{"compound": "ordered RbCaSb₀.₅P₀.₅", "space_group": "P4mm, No. 99", "method": "HSE06", "computed energy gap [eV]": 2.2}